Calculated properties

r2SCAN predicts that HfZr2Rh in No. 63 has a volume per atom of 20.6 A^3/atom.

HSE06 predicts that C10H14Cl3NO5 in No. 4 has a theoretical bandgap of 4.89 eV.

r2SCAN predicts that LaGe3 in No. 194 has an absorptive part of the interband relative permittivity at 3 eV of 19 and an absorptive part of the interband relative permittivity at 5 eV of 9.1.

r²SCAN shifted to the HSE06 gap predicts that BiTa3O9 in No. 11 has an energy at which direct absorption first reaches 1 per micrometre of 4.51 eV, a theoretical E_onset − E_g of 0.22 eV, an energy at which direct absorption first reaches 10 per micrometre of 4.83 eV, a 589 nm absorption coefficient due to k-conserving transitions of 0.00 per μm and an ideal PCE at 0.5 μm absorber thickness (direct transitions only) of 0.0 %.

HSE06 gives K3Au3Bi2 in No. 166 a theoretical minimum direct band gap of 1.21 eV, a theoretical energy gap including spin-orbit interaction of 0.74 eV and a theoretical smallest direct gap including spin–orbit coupling (SOC) of 0.74 eV.

r2SCAN predicts that Y3PdCd3Ge2 in No. 189 has a Ge 4s electron count per atom (filled states) of 1.5, a Ge 4s-band center vs. E_F (occupied states) of -8.81 eV, a Ge 4p electron count per atom (filled states) of 3.5 and a Ge 4p-band center vs. E_F (occupied states) of -2.52 eV.

r²SCAN and r²SCAN+rVV10 gives MgCdSe2 in No. 8 (remark: signs depend on the cell's orientation) an electronic contribution to the Pockels coefficient r13 of 1.15 pm/V, an electronic contribution to the Pockels coefficient r51 of 1.15 pm/V, an electronic contribution to the Pockels coefficient r33 of -0.74 pm/V, an electronic contribution to the Pockels coefficient r62 of -0.79 pm/V, an electronic contribution to the Pockels coefficient r21 of -0.81 pm/V and an electronic contribution to the Pockels coefficient r11 of 0.78 pm/V.

r2SCAN predicts that Y4Rh12Si in No. 229 has a shear modulus G of 57.9 GPa, a Young's modulus of 157 GPa, a Poisson coefficient of 0.35, a crystal density of 9.73 g/cm³, a bulk modulus B of 177 GPa and a Ranganathan–Ostoja-Starzewski anisotropy index of 0.10.

r2SCAN predicts that Mg5Pd4Al4 in I4/m has a CIELAB lightness L* of 86, a CIELAB a* of 2, a CIE b* of -3 and a C* value in CIELAB color space of 3.

r2SCAN predicts that orthorhombic ZnGeN2 in Pna21 (temperature: 300, grain: 20) has a lattice thermal conductivity along the c axis at 300 K (BTE, r2SCAN) of 67.83 W/(m K).

r²SCAN+rVV10 predicts that KMgAuSe2 in Cmme has a volume per atom of 26.5 A^3/atom.

PBEsol gives In2SnS in No. 122 an elastic tensor component C44 of 22.89 GPa, an ω_max(Γ) of the simulation cell of 227.3 1/cm, a ν (Hill average) of 0.332, a polycrystalline longitudinal elastic wave velocity v_l of 3.514 km/s, a speed of sound (shear waves, polycrystal) of 1.763 km/s and a Debye temperature derived from elastic moduli of 188.4 K.

HSE06 predicts that Cl on O's site next to N on O's site in wurtzite ZnO in P63mc has a (+1/0) donor level above the valence band of 1.06 eV and a donor ionization energy (+1/0) of 1.48 eV.

rev-vdW-DF2 predicts that CdSn3Zn2O6 in No. 35 has a volume per atom of 17.6 A^3/atom.

r²SCAN+rVV10 predicts that UTe4Cl6 in No. 12 has an electronic density of states at the Fermi level N(E_F) of 0.48 per eV per atom.

PBEsol gives TiIr2Al in No. 139 a lowest q = 0 optical phonon frequency ν_opt (minus sign if imaginary) of 125.2 1/cm, an ab-plane electron-phonon resistivity at 300 K of 192.2 μΩ·cm, a phonon-limited resistivity along the c axis at 300 K of 7.787 μΩ·cm, a dimensionless electron–phonon coupling λ_el-ph of 0.367 and an electron mean free path (EMFP) at 300 K of 9.211 nm.